Task: estimate the r2SCAN shifted to the HSE06 gap result for PbCd4O5 in I4/m.
Answer: ordinary refractive index at 589 nm 2.72 and n (E ∥ c, λ = 589 nm) 2.82

Task: estimate the r2SCAN+U result for MnGe2O6 in P42/mnm.
Answer: hole eff. mass (ab plane) 1.3 m₀ and m*h,∥c 1.9 m₀

Task: estimate the r2SCAN result for Ta2NbAl in P4/mmm.
Answer: interband part of Im ε(ω) at a photon energy of 3 eV 17 and interband part of Im ε(ω) at a photon energy of 5 eV 10

Q: What does r2SCAN+rVV10 give for AlMoO3(PO4) in R3?
A: The formation energy is -2.5 eV/atom.

Q: What does r2SCAN give for Cs2RbLaF6 in P21/c?
A: The bulk modulus is 28 GPa.

Q: What does r2SCAN+rVV10 give for K2Li2NpTe4 in C2/m?
A: The principal component of the electric field gradient at the potassium site is -0.39 ×10²¹ V/m², the K quadrupolar asymmetry parameter ηQ is 0.14, the abs(CQ) for K is 0.572 MHz, the position of the highest-frequency peak in the potassium NQR spectrum is 0.287 MHz, the principal component of the electric field gradient at the lithium site is -0.023 ×10²¹ V/m² and the Li quadrupolar asymmetry parameter ηQ is 0.54.

Q: What does r2SCAN+rVV10 give for GaS monolayer on a PdBi2 electrode?
A: The unrelaxed interfacial cleavage energy is 0.263 J m-2, the interlayer distance is 3.60 angstrom, the WF of the contact is 3.84 eV and the vacuum level shift on adding the 2D layer is 0.0701 eV.

Q: What does r2SCAN+rVV10 give for CeSe2Br2 in C2/m?
A: The rms vibrational amplitude of Br in the a direction at 298 K is 0.150 angstrom, the root-mean-square displacement of bromine atoms along b at 298 K is 0.168 angstrom and the rms displacement of Br along c at 298 K is 0.138 angstrom.

Task: estimate the SevenNet-l3i5 (machine-learned potential) result for YLu3Cu4C4 in Cmmm.
Answer: bulk modulus 131 GPa

Q: What does r2SCAN+U give for TlSr2FeO5 in Cmc21?
A: The shortest Fe–O bond length is 1.86 angstrom, the shortest Tl–O bond length is 2.25 angstrom and the shortest Sr–O bond length is 2.54 angstrom.

Q: What does LDA give for FeIr4In3 in P4/mmm (+2.4% biaxial strain in the (001) plane, other dimensions held)?
A: The electronic density of states near the Fermi level (within about 0.2 eV) is 0.531 states/eV per atom, the spin polarization around the Fermi energy is -26.57 %, the largest single-site spin moment (m_max) is 3.179 Bohr magnetons, the orbital magnetic moment μL of the most magnetic species is 0.122 Bohr magnetons, the energy relative to the unstrained structure is 24.53 meV atom⁻¹ and the average of the two in-plane principal stresses (tension taken as positive) is 10.06 GPa.

Q: What does r2SCAN+U and HSE06 give for BaMo2(P2O7)2 in C2/c?
A: The max. polar LO freq. is 1244 cm⁻¹.

Task: estimate the BLYP result for a silicon-for-aluminum substitution (Si_Al) in Ta3Al2C in P4132 (1 in 8) (remark: doubtful: it includes the strain energy of another functional's geometry).
Answer: substitution energy E_sub 0.8 eV

Q: What does r2SCAN give for MgHf3Fe8 in R3m?
A: The density of states at the Fermi level with spin-orbit coupling is 0.59 per eV per atom and the E_coh (SOC) is 4.87 eV/atom.

Q: What does r2SCAN + SOC give for CuAuAl2Se4 in I-42m?
A: The r2SCAN gap with SOC is 0.69 eV.

Task: estimate the PBEsol result for Tl2ZrBr5I in I4mm (on the lattice of Cs2ZrBr5I).
Answer: wavenumber of the lowest-lying optical phonon at the Brillouin zone centre (negative if imaginary) -28.99 cm⁻¹

Task: estimate the r2SCAN+rVV10 result for ZnBeTe2 in R3m.
Answer: hole eff. mass (ab plane) 0.32 m₀ and m*h,∥c 1.2 m₀

Q: What does r2SCAN give for the (21-30) face of kappa-phase Hf9Mo4Co (no spin)?
A: The surface energy is 2.4 J m-2.

Q: What does r2SCAN+U give for vanadium(III) phosphate in Pnma?
A: The mh* (∥ b) is 3.3 m₀, the m*h,∥c is 4.2 m₀ and the mh* (∥ a) is 27 m₀.

Q: What does r2SCAN give for the (100) surface of Mg2Au in Pnma (ending in Mg over Mg)?
A: The WF is 3.4 eV.

Q: What does r2SCAN give for Cu2MnSnSeS3 in Cm?
A: The hull distance is 20 meV atom⁻¹, the cohesive energy (E_coh) is 3.78 eV/atom, the mass per unit volume is 4.68 g/cm3 and the energy of formation including the spin-orbit interaction is -0.571 eV/atom.

Q: What does r2SCAN+rVV10 give for C28H28N2O8 in P-1?
A: The hull distance is 187 meV atom⁻¹, the cohesive energy (E_coh) is 5.03 eV/atom and the mass per unit volume is 1.43 g/cm3.

Task: estimate the a test of r2SCAN+U's magnetic order (no splitting calculated) result for MoBO3 in R-3c (remark: not an altermagnet).
Answer: HSE06 mean altermagnetic band splitting 0.000 eV

Task: estimate the PBEsol result for Hf2Ge in I4/mcm (-1.5% uniaxial strain along [110]).
Answer: V/N 19 Å³/atom